Computed values

## CoRhCl6 in R3
r²SCAN+U results
magnetic moment: 0.25 μB per atom

## CaRhAlSi2 in P4/nmm
DFT-PBE results
magnetic moment: 0.00 μB per atom

## Zn2Rh4Cs3As6 in I4/mmm
r²SCAN+rVV10 results
magnetic moment: 0.00 μB per atom

## PbTeO3 in R3m
DFT-HSE06 results
magnetic moment: 0.00 μB per atom

## Cu3TaSe4 in P-43m
vdW-DF-cx results
magnetic moment: 0.00 μB per atom

## Co2LaSbN in Cmcm
DFT-r2SCAN results
magnetic moment: 0.00 μB per atom

## W2NbTiO8 in Cm
DFT-PBEsol results
magnetic moment: 0.00 μB per atom

## B4H4S6 in P1
DFT-r2SCAN results
magnetic moment: 0.00 μB per atom

## MoCu3I3Cl3 in R-3
r²SCAN+rVV10 results
magnetic moment: 0.00 μB per atom

## CuOHF in P2_1/c
PBE0 results
magnetic moment: 0.25 μB per atom

## PbPdLi in Cmcm
DFT-r2SCAN results
magnetic moment: 0.00 μB per atom

## Pt2Cu2Ga in I4/mmm
DFT-r2SCAN results
magnetic moment: 0.00 μB per atom

## YNa3F6 in P-1
DFT-r2SCAN results
magnetic moment: 0.00 μB per atom

## Al2Au3La in P6/mmm
DFT-PBE results
magnetic moment: 0.00 μB per atom

## Y2PSe in I41/amd
DFT-r2SCAN results
magnetic moment: 0.00 μB per atom

## Be4RbSb3 in R-3m
DFT-r2SCAN results
magnetic moment: 0.00 μB per atom

## MnNiF6 in R-3
DFT-r2SCAN results
magnetic moment: 0.62 μB per atom
expt.: saturation moment per atom = 0.569 μB (LiSbF6 type, 4.2 K, magnetization vs 1/H)

## InLuSe2 in R-3m
rev-vdW-DF2 results
magnetic moment: 0.00 μB per atom

## MgNi8 in P4/mmm
DFT-r2SCAN results
magnetic moment: 0.57 μB per atom

## As4O4Cl4 in I-4
r²SCAN+rVV10 results
magnetic moment: 0.00 μB per atom

## RhCuRb2I6 in Fm-3m
r²SCAN+rVV10 results
magnetic moment: 0.00 μB per atom

## SrMgBi2 in I4/mmm
DFT-r2SCAN results
magnetic moment: 0.00 μB per atom

## Cr3FeLi3O8 in C2/m
r²SCAN+U results
remark: the magnetic order is undecided
magnetic moment: 0.00 μB per atom

## La2MgSi2 in P4/mbm
DFT-PBE results
magnetic moment: 0.00 μB per atom